Computed values

r²SCAN run on Sn2CuNi [Pmma] finished: Vzz(Ni) = -2.18 ×10²¹ V/m², electric field gradient asymmetry η at the nickel nucleus = 0.04, Ni NQCC (absolute value) = 8.56 MHz, highest ν_NQR(Ni) = 4.28 MHz, Vzz(Cu) = 3.88 ×10²¹ V/m², electric field gradient asymmetry η at the copper nucleus = 0.42
r²SCAN+rVV10 run on tungsten disilicide (001) [I4/mmm]/InGaN2(010) [Pmc21] [wurtzite (10-10)] finished: minimum atom–atom distance between film and substrate = 1.73 Å, interface dipole Δ = 0.67 eV
r²SCAN+rVV10 with HSE06 band edges run on cadmium telluride (110) [F-43m]/KPrO2(0001) [R-3m] interface (remark: 4f levels left out) finished: VBO (CdTe relative to KPrO2) = -0.59 eV, CBO (CdTe relative to KPrO2) = -4.32 eV
r²SCAN+rVV10 run on C14H14Cl2N4Pb [P2/c] finished: calculated smallest direct gap = 2.10 eV, calculated Eg^SOC = 2.03 eV
r²SCAN run on LiK2BO3 [C2] finished: high-frequency dielectric constant = 2.47, ionic permittivity = 6.19, optical index n = 1.57, Δn = 0.048, normal-incidence reflectivity from ε∞ = 0.050, electronic polarisability = 7.42 Å³ per formula unit
r²SCAN+rVV10 run on tungsten carbide (11-20) [P-6m2]/strontium zinc oxide (001) [Pnma] (remark: this method failed a lab check: work of separation) finished: ideal work of separation (W_sep) = 2.40 J/m^2
r²SCAN run on IrSrB [Cmce] finished: Re(ε) at 633 nm = 1.3, optical dielectric constant (imaginary part, 633 nm) = 12
r²SCAN run on MnHf2 [C2/m] finished: magnetic moment per atom = 0.00 μB per atom
MACE-MPA-0 (machine-learned potential) run on InAl4P5 [I-4m2] finished: minimum optical phonon frequency ω_min at the Γ point (imaginary modes negative) = 72.10 cm⁻¹
HSE run on Cu2FeSnSe4 [I-42m], (110) surface, ending in Se over 2 Cu, from the bulk band edges finished: E_vac − E_CBM = 4.88 eV
r²SCAN run on MgS [R3m], (01-12) facet, top layer half a layer of S, then Mg, S and Mg, from the bulk band edges finished: surface ionization potential (IP) = 6.74 eV
HSEsol run on C7H9NO2Se [P1], +2.4% uniaxial strain along [001], other dimensions held (remark: doubtful: a control may not isolate what it is meant to, or may not be quite as described) finished: calculated band gap Eg = 5.17 eV
r²SCAN+rVV10 with HSE06 band edges run on lead telluride (100) [Fm-3m]/ScAlN2(010) [Pmc21] [wurtzite (10-10)] interface finished: VBO (PbTe relative to ScAlN2) = 1.10 eV, CBO (PbTe relative to ScAlN2) = -2.72 eV
r²SCAN run on EuZrF7 [P21] finished: VB1–VB2 splitting in the spin channel of the VBM = 0.00 eV, splitting between the highest spin-up and highest spin-down valence states = 1.15 eV
r²SCAN run on Sr2AuGa7 [P-4m2] finished: DOS(EF) (with SOC) = 0.24 per eV per atom
r²SCAN run on a-Ti–Pb–O (22.8 at.% Ti, 15.8 at.% Pb and 61.4 at.% O) (remark: a learned potential made the glass) finished: DC dielectric constant = 28.640
HSE run on SnPb3S4 [R-3m], (0001) biaxial strain, ε = +2.4% finished: calculated smallest direct gap = 0.620 eV, E_strain = 7.872 meV/atom, mean in-plane normal stress in the tension-positive convention = 1.976 GPa
r²SCAN+rVV10 run on monolayer WSe2 on Mo(110) finished: unrelaxed work of separation W_sep = 1.28 J/m^2, interface distance d = 2.53 Å, work function Φ of the contact = 4.77 eV, sheet-induced vacuum level shift = -0.584 eV
r²SCAN shifted to the HSE06 gap run on CsHSO4 [P21/m] finished: direct optical absorption onset E_onset at 1 μm⁻¹ = 8.93 eV, calculated absorption edge offset above Eg = 1.36 eV, direct optical absorption onset E_onset at 10 μm⁻¹ = 9.32 eV, absorption coefficient at 589 nm from direct transitions = 0.00 per μm, theoretical maximum power conversion efficiency of a 0.5 μm thick solar cell from direct absorption = 0.0 %
r²SCAN+rVV10 run on Al2RaBr8 [P2/c] (remark: without LO-TO splitting) finished: top zone-centre optical mode = 426 cm⁻¹
r²SCAN+rVV10 run on InCu2LiS4 [I-4] (remark: the magnetic order is undecided) finished: maximum local magnetic moment = 0.16 Bohr magnetons, magnetisation μ0M = 0.05 T, abs(P(EF)) = 7 %, energy advantage of parallel spin alignment over the best alternative arrangement = 2 meV per magnetic atom
r²SCAN run on In5Sr3 [Cmcm] finished: elastic stiffness C44 = 25.3 GPa, elastic stiffness C55 = 31.5 GPa, elastic stiffness C66 = 24.7 GPa
HSE run on α-Al2O3, carbon-nitrogen pair (C(Al)–N(O)) finished: binding energy of the complex (positive if bound) for C(Al)^+ + N(O)^- -> (C(Al)–N(O))^0 = 2.96 eV, binding energy of the complex (positive if bound) for C(Al)^- + N(O)^- -> (C(Al)–N(O))^2- = 1.93 eV
HSE run on BiRaO2Br [Cmcm] finished: calculated band gap Eg = 4.08 eV